DFT results

L11 PtCu (R-3m), +1.5% biaxial strain in the (11-20) plane by hybrid DFT (HSE06) => lowest optical phonon at the zone centre (negative if imaginary) 96.67 cm⁻¹
Ba3Lu4O9 (R32), electrons in the conduction band by r2SCAN+SOC => highest power factor over relaxation time (300 K) 15 ×10¹⁰ W/(m K² s), highest power factor over relaxation time (600 K) 20 ×10¹⁰ W/(m K² s), highest power factor over relaxation time (900 K) 19 ×10¹⁰ W/(m K² s)
KLiSbCl6 (P-31c) by r2SCAN+rVV10 => energy above hull 65 meV/atom, cohesive energy 2.98 eV/atom, density 2.53 g/cm³, formation energy with spin-orbit coupling -1.506 eV/atom
Sn2HfS6, two-dimensional crystal by DFT-LDA => electron affinity 5.9 eV
As2Te3O11 (P-1) by r2SCAN+rVV10 => calculated least direct gap 3.80 eV, calculated band gap with spin-orbit coupling 3.73 eV
NaLiBe2As2 (P4/nmm) by DFT (r2SCAN) => shear modulus 36 GPa, Young's modulus 88 GPa
InAl4P5 (Imm2) by DFT (PBEsol) => lowest optical phonon at the zone centre (negative if imaginary) 71.74 cm⁻¹, mean electronic relative permittivity 8.775, mean lattice thermal conductivity at 300 K 24.18 W/(m K), mean lattice thermal conductivity at 300 K with a single isotope of each element 24.21 W/(m K), long-wavelength refractive index (mean over directions) 2.962
CaAsO3 (P-1), electrons in the conduction band by HSE06+SOC => highest power factor over relaxation time (300 K) 8.7 ×10¹⁰ W/(m K² s), highest power factor over relaxation time (600 K) 16 ×10¹⁰ W/(m K² s), highest power factor over relaxation time (900 K) 22 ×10¹⁰ W/(m K² s)